| crystal | symmetry | system | functional | remark | result |
|---|---|---|---|---|---|
| YRu3Ni2 | P6/mmm | - | DFT-PBEsol | doubtful | D(E) averaged from about 0.2 eV below to about 0.2 eV above EF 1.057 states/eV per atom |
| MoTe2 | C2/m | - | DFT (LDA) | - | D(E) averaged from about 0.2 eV below to about 0.2 eV above EF 0.326 states/eV per atom; Hill-averaged shear modulus GH 21.77 GPa; Young's modulus E in the Hill approximation 56.03 GPa; νH 0.287 |
| PdNi2Sn4 | R-3m | - | DFT-r2SCAN | - | D(E) averaged from about 0.2 eV below to about 0.2 eV above EF 0.329 states/eV per atom |
| alpha-NbPd3 | - | biaxially strained by +2.4% in the (001) plane | TM | - | D(E) averaged from about 0.2 eV below to about 0.2 eV above EF 0.495 states/eV per atom; mean Fermi speed 4.327 10⁵ m/s; total energy per atom referenced to zero strain 15.12 meV atom⁻¹; average of the two in-plane principal stresses (tension taken as positive) 6.472 GPa |
| MgPtPdSi | F-43m | - | SCAN+rVV10 | - | D(E) averaged from about 0.2 eV below to about 0.2 eV above EF 0.365 states/eV per atom; mean Fermi speed 8.666 10⁵ m/s |
| La5AgIn4 (110) | P4/mmm | 10.4 Å thick | r²SCAN+SOC | - | D(E) averaged from about 0.2 eV below to about 0.2 eV above EF 0.859 states/eV per atom |
| ScCu5 | F-43m | - | WC | - | D(E) averaged from about 0.2 eV below to about 0.2 eV above EF 0.600 states/eV per atom |
| In4P | P-3m1 | - | DFT-PBEsol | - | D(E) averaged from about 0.2 eV below to about 0.2 eV above EF 0.284 states/eV per atom |
| YNi2C2 | Fddd | - | DFT-r2SCAN | - | D(E) averaged from about 0.2 eV below to about 0.2 eV above EF 0.456 states/eV per atom |
| HfZr2Cu | P4/mmm | +1.6% (001) biaxial strain, out-of-plane dimension fixed | optB88-vdW | - | D(E) averaged from about 0.2 eV below to about 0.2 eV above EF 0.889 states/eV per atom; mean Fermi speed 2.848 10⁵ m/s; total energy per atom referenced to zero strain 8.004 meV atom⁻¹; average of the two in-plane principal stresses (tension taken as positive) 3.747 GPa |
| YbNi4Zn | F-43m | - | DFT-HSE06 | doubtful | D(E) averaged from about 0.2 eV below to about 0.2 eV above EF 0.456 states/eV per atom; spin polarisation near the Fermi level -59.23 % |
| CV2 | P-3m1 | uniaxial [0001] strain of +2.4%, laterally clamped | DFT-HSE06 | - | D(E) averaged from about 0.2 eV below to about 0.2 eV above EF 0.299 states/eV per atom; mean Fermi speed 2.621 10⁵ m/s; total energy per atom referenced to zero strain 9.317 meV atom⁻¹; uniaxial normal stress (compression negative) 10.93 GPa |